DFT results

Formula  Space group  Method  Maximum piezoelectric voltage constant g33 [mV m/N]  Highest piezoelectric coupling k² for thickness-longitudinal vibration [%]  max. thickness-shear k² [%]  Maximum energy harvesting figure of merit e31,f²/ε [GPa]
Bi2FeGaO6  Pc  r2SCAN+U, with HSE06's ε∞  133.5  38.8  65.9  71.1